When Na3Fe2O6 (space group C2) is calculated with r²SCAN+U, the E$_{hull}$ is 78 meV/atom and the density ρ is 3.66 g cm⁻³.
We ran r²SCAN+U+rVV10 on Ag1 Br6 Mn1 Na2 (space group P1, #1) and found that its magnetic moment per atom is 0.4 Bohr magnetons per atom.